First-principles data

We ran r2SCAN meta-GGA on monoclinic Pt1 Si1 U1 [C2/m] and found that its volume of the conventional unit cell is 230.4 Å³ and its number of formula units Z is 4.
We ran r2SCAN meta-GGA on trigonal As2 Ge4 Mn1 Sr3 [P-3m1] and found that its unit cell volume is 502.8 Å³ and its number of atoms in the cell is 20.